According to r2SCAN+rVV10, NiNb6S8 (space group P-3) has a volume of the unit cell of 263.6 Å³ and a number of atoms in the cell of 15.
According to PBEsol, TaNb5N6 (space group P-62m, No. 189) has a volume of the unit cell (Z = 1) of 125.3 Å³ and a volume per atom of 10.44 Å³.
According to r2SCAN+rVV10, Pb2AlNbO6 (space group P4/mmm) has a volume of the unit cell of 121.3 Å³ and a number of atoms in the cell of 10.
According to r2SCAN, Ba2Bi2O2Se3 (space group C2/m, No. 12) has a volume of the unit cell (18 atoms) of 485.3 Å³.